α-quartz SiO<sub>2</sub> (P3<sub>2</sub>21), aluminum dopant on a silicon site neighboring a nitrogen dopant on an oxygen site by DFT-HSE06 -> spin magnetic moment in the +1 charge state 1 μ_B, spin magnetic moment in the 0 charge state 2 μ_B, spin magnetic moment in the -1 charge state 1 μ_B, spin magnetic moment in the -2 charge state 0 μ_B
wurtzite AlN (P63mc), Zr on Al's site next to Zr on Al's site by DFT-HSE06 (remark: another spin is within 0.1 eV) -> spin magnetic moment in the 0 charge state 2 μ_B